Calculated properties

With r2SCAN meta-GGA, we obtain for NbCoRhCu (F-43m) a Cu 3d PDOS per atom integrated over occupied states of 9.7 and an occupied Cu 3d band center relative to the Fermi level of -2.68 eV. With r2SCAN meta-GGA, we obtain for Dy5Au2Sb (I4/mcm) a Dy 5d PDOS per atom integrated over occupied states of 2.1, an occupied Dy 5d band center relative to the Fermi level of -1.94 eV, an Au 5d PDOS per atom integrated over occupied states of 9.5, an occupied Au 5d band center relative to the Fermi level of -5.24 eV, a Sb 5s PDOS per atom integrated over occupied states of 1.5 and an occupied Sb 5s band center relative to the Fermi level of -9.81 eV.